{"compound": "C3HO6Tb", "space_group": "Pnma, orthorhombic", "method": "r²SCAN+rVV10", "energy separation between the two highest valence bands [eV]": 0.00}
{"compound": "TiCoRh4Zn2", "space_group": "P4/mmm", "method": "r²SCAN with spin–orbit coupling", "orbital moment μL of Co for spins parallel to the c axis [μB]": 0.070, "m_orb(Co) for M ∥ a [μB]": 0.068}